Simulation summary

Within r2SCAN+rVV10, C16H16N2O2S [P-1] is found to have an energy above hull (E_hull) of 181 meV atom⁻¹, an atomisation energy per atom of 4.98 eV per atom and a calculated density of 1.44 g/cm^3. CsUPo2 [P6_3/mmc] was studied in r2SCAN+rVV10, where its energy above hull (E_hull) equals 0.0 meV atom⁻¹, its atomisation energy per atom equals 3.91 eV per atom, its calculated density equals 7.45 g/cm^3 and its energy of formation including the spin-orbit interaction equals -0.869 eV per atom. Within r2SCAN, Li3Ce2NpS6 (lithium cerium neptunium sulfide) [C2/m] is found to have an energy above hull (E_hull) of 35 meV atom⁻¹, an atomisation energy per atom of 4.90 eV per atom, a calculated density of 4.53 g/cm^3 and an energy of formation including the spin-orbit interaction of -1.985 eV per atom. Ca2ScMoO6 (calcium scandium molybdenum oxide) [C2/m] was studied in r2SCAN+U, where its energy above hull (E_hull) equals 14 meV atom⁻¹ and its calculated density equals 4.33 g/cm^3. Rb5EuMo4O16 (rubidium europium molybdenum oxide) [P2/m] was studied in r2SCAN, where its energy above hull (E_hull) equals 0.0 meV atom⁻¹, its atomisation energy per atom equals 5.22 eV per atom and its calculated density equals 4.33 g/cm^3. Within r2SCAN+U, TlFeIrO6 (thallium iron iridium oxide) [P312] is found to have an energy above hull (E_hull) of 64 meV atom⁻¹, a calculated density of 8.40 g/cm^3 and an energy of formation including the spin-orbit interaction of -1.029 eV per atom. LiTlZnCl4 [P21/m] was studied in r2SCAN+rVV10, where its energy above hull (E_hull) equals 34 meV atom⁻¹, its atomisation energy per atom equals 3.11 eV per atom, its calculated density equals 4.11 g/cm^3 and its energy of formation including the spin-orbit interaction equals -1.521 eV per atom. Ca2SeAt2 [R-3m] was studied in r2SCAN+rVV10, where its energy above hull (E_hull) equals 22 meV atom⁻¹, its calculated density equals 5.46 g/cm^3 and its energy of formation including the spin-orbit interaction equals -1.772 eV per atom. Within r2SCAN+rVV10, AuPS2 [Pm] is found to have an energy above hull (E_hull) of 23 meV atom⁻¹, an atomisation energy per atom of 3.52 eV per atom, a calculated density of 5.53 g/cm^3 and an energy of formation including the spin-orbit interaction of -0.135 eV per atom. Within r2SCAN, PuP5 (plutonium phosphide) [P2_1/m] is found to have an energy above hull (E_hull) of 5 meV atom⁻¹, an atomisation energy per atom of 3.92 eV per atom, a calculated density of 5.67 g/cm^3 and an energy of formation including the spin-orbit interaction of -0.536 eV per atom. RbKPaCl6 (rubidium potassium protactinium chloride) [P-31c] was studied in r2SCAN+rVV10, where its energy above hull (E_hull) equals 32 meV atom⁻¹, its atomisation energy per atom equals 4.15 eV per atom, its calculated density equals 2.97 g/cm^3 and its energy of formation including the spin-orbit interaction equals -2.321 eV per atom. Within r2SCAN+rVV10, K2CuBr4 [P4/mmm] is found to have an energy above hull (E_hull) of 20 meV atom⁻¹, an atomisation energy per atom of 2.99 eV per atom and a calculated density of 3.34 g/cm^3. Within r2SCAN, Na2NpO3 (sodium neptunium oxide) [C2/m] is found to have an energy above hull (E_hull) of 0.0 meV atom⁻¹, an atomisation energy per atom of 5.17 eV per atom, a calculated density of 6.46 g/cm^3 and an energy of formation including the spin-orbit interaction of -2.666 eV per atom. Within r2SCAN+rVV10, C12H13Fe2NO6S2 [P-1] is found to have an energy above hull (E_hull) of 255 meV atom⁻¹, an atomisation energy per atom of 4.84 eV per atom and a calculated density of 1.81 g/cm^3. Within r2SCAN, AgMg2WO6 (silver magnesium tungsten oxide) [P2_1/c] is found to have an energy above hull (E_hull) of 111 meV atom⁻¹, an atomisation energy per atom of 5.24 eV per atom, a calculated density of 6.41 g/cm^3 and an energy of formation including the spin-orbit interaction of -2.103 eV per atom. C9H4S4 [C2/c] was studied in r2SCAN+rVV10, where its energy above hull (E_hull) equals 206 meV atom⁻¹, its atomisation energy per atom equals 5.23 eV per atom and its calculated density equals 1.77 g/cm^3. YAlO2S [P4mm] was studied in r2SCAN, where its energy above hull (E_hull) equals 72 meV atom⁻¹, its atomisation energy per atom equals 6.33 eV per atom and its calculated density equals 4.10 g/cm^3. FrCmTe2 [R-3m] was studied in r2SCAN+rVV10, where its energy above hull (E_hull) equals 0.0 meV atom⁻¹, its calculated density equals 7.32 g/cm^3, its total magnetic moment equals 0.00 μB per formula unit and its energy of formation including the spin-orbit interaction equals -1.523 eV per atom. Within r2SCAN+rVV10, Rb2ScInTe4 (rubidium scandium indium telluride) [I-42m] is found to have an energy above hull (E_hull) of 64 meV atom⁻¹, an atomisation energy per atom of 3.44 eV per atom, a calculated density of 4.86 g/cm^3 and an energy of formation including the spin-orbit interaction of -1.116 eV per atom. Sr2MgZn2Sn2(PO4)4 [P1] was studied in r2SCAN, where its energy above hull (E_hull) equals 112 meV atom⁻¹, its atomisation energy per atom equals 5.11 eV per atom, its calculated density equals 3.93 g/cm^3 and its energy of formation including the spin-orbit interaction equals -2.380 eV per atom. Within r2SCAN+rVV10, CsSbS2 [P2_1/c] is found to have an energy above hull (E_hull) of 0.0 meV atom⁻¹, an atomisation energy per atom of 3.32 eV per atom, a calculated density of 4.12 g/cm^3 and an energy of formation including the spin-orbit interaction of -0.887 eV per atom. Within r2SCAN+rVV10, K4La3PuTe8 (potassium lanthanum plutonium telluride) [R-3m] is found to have an energy above hull (E_hull) of 1 meV atom⁻¹, an atomisation energy per atom of 4.18 eV per atom, a calculated density of 5.03 g/cm^3 and an energy of formation including the spin-orbit interaction of -1.661 eV per atom. Y2MoO6 (yttrium molybdenum oxide) [I4_1/acd] was studied in r2SCAN, where its energy above hull (E_hull) equals 18 meV atom⁻¹, its atomisation energy per atom equals 6.63 eV per atom and its calculated density equals 5.30 g/cm^3. Y2MnO2Se2 [C2/m] was studied in r2SCAN, where its energy above hull (E_hull) equals 72 meV atom⁻¹, its atomisation energy per atom equals 5.81 eV per atom and its calculated density equals 5.57 g/cm^3.